Simulation summary

| Compound | Space group | Method | Result |
|---|---|---|---|
| AlGeTe | R-3m, #166 | r2SCAN+D4 | energy of exfoliation 12.1 meV/Å^2; exfoliation energy excluding the vdW contribution 3 meV/Å^2 |
| Ce2GeAt2 | P-3m1 | r2SCAN+rVV10 | energy of exfoliation 14.2 meV/Å^2; E_exf per atom 48 meV/atom; exfoliation energy from a more stable stacking 14.6 meV/Å^2 |
| MgNi2Bi4 intermetallic | Cmcm, #63 | r2SCAN+rVV10 | energy of exfoliation 35.6 meV/Å^2; E_exf per atom 135 meV/atom; N(EF) of the monolayer 0.44 per eV per atom; Φ_monolayer 4.10 eV; single-layer thickness (outermost atoms, center to center) 3.49 Å |
| LuBiTe3 | R3m | r2SCAN+rVV10 | energy of exfoliation 22.0 meV/Å^2 |
| Gd2GeCl2 | P-3m1 | r2SCAN+rVV10 | energy of exfoliation 13.8 meV/Å^2; E_exf per atom 41 meV/atom; monolayer ionization energy 4.52 eV; electron affinity (EA) of a single layer 4.13 eV; single-layer thickness (outermost atoms, center to center) 6.41 Å |
| InSiTe | R-3m | r2SCAN+rVV10 | energy of exfoliation 16.4 meV/Å^2; E_exf per atom 40 meV/atom; monolayer ionization energy 5.42 eV; electron affinity (EA) of a single layer 4.22 eV |
| copper titanium sulfide (Cu2TiS3) | P21/m, #11 | r2SCAN+rVV10 | energy of exfoliation 19.9 meV/Å^2; E_exf per atom 62 meV/atom; monolayer ionization energy 5.56 eV; electron affinity (EA) of a single layer 5.04 eV |
| magnesium aluminum hydride (MgAl2H8) | P-3m1, #164 | r2SCAN+rVV10 | energy of exfoliation 23.8 meV/Å^2; E_exf per atom 51 meV/atom; monolayer ionization energy 8.17 eV; electron affinity (EA) of a single layer 2.76 eV |
| nickel manganese selenide (NiMnSe4) | P2/m, #10 | r2SCAN+rVV10 | energy of exfoliation 21.4 meV/Å^2; E_exf per atom 76 meV/atom; exfoliation energy from a more stable stacking 22.6 meV/Å^2; N(EF) of the monolayer 0.25 per eV per atom; VB–CB overlap (monolayer) 0.12 eV |
| RaBaPt | R3m | r2SCAN+rVV10 | energy of exfoliation 30.5 meV/Å^2; exfoliation energy excluding the vdW contribution 22.8 meV/Å^2 |
| Tl2Ge7S8 | P21/c, #14 | vdW-DF3-opt2 | energy of exfoliation 21.5 meV/Å^2; single-layer E_vac − E_VBM (E_vac − EF for a metal) 4.07 eV; isolated-layer net areal moment density m/A 0 μB per nm²; computed monolayer Eg,dir − Eg 0.11 eV; computed Eg(monolayer) − Eg(bulk) 0.43 eV |
| NaCSO3Cl3·H2O | P21/c, #14 | r2SCAN+rVV10 | energy of exfoliation 11.4 meV/Å^2; E_exf per atom 14 meV/atom; monolayer ionization energy 7.60 eV; electron affinity (EA) of a single layer 2.51 eV |
| C7H7ClCoN2O4 | C2/c, #15 | r2SCAN+rVV10 | energy of exfoliation 29.8 meV/Å^2; E_exf per atom 37 meV/atom; monolayer ionization energy 2.98 eV; electron affinity (EA) of a single layer 1.34 eV; monolayer total magnetic moment 3 μB per formula unit |
| Rb4OI | P4/nmm, #129 | r2SCAN+rVV10 | energy of exfoliation 14.2 meV/Å^2; exfoliation energy excluding the vdW contribution 11.06 meV/Å^2 |
| gallium selenide (GaSe) | P63/mmc, #194 | r2SCAN+rVV10 | energy of exfoliation 15.0 meV/Å^2; E_exf per atom 46 meV/atom; monolayer ionization energy 6.07 eV; electron affinity (EA) of a single layer 3.52 eV |
| ScTeBr | Pmmn, #59 | r2SCAN+rVV10 | energy of exfoliation 14.3 meV/Å^2; E_exf per atom 55 meV/atom; monolayer ionization energy 5.37 eV |
| AuSeO3 | P-1, #2 | r2SCAN+rVV10 | energy of exfoliation 25.7 meV/Å^2; E_exf per atom 83 meV/atom; rigid-layer exfoliation energy 31.4 meV/Å^2 |
| GdB | R-3m | r2SCAN+rVV10 | energy of exfoliation 113.62 meV/Å^2 |
| TiGeO3 | R-3, #148 | r2SCAN+U+rVV10 | energy of exfoliation 15.82 meV/Å^2 |
| β-As2Te3 | - | optB86b-vdW | energy of exfoliation 27.2 meV/Å^2 |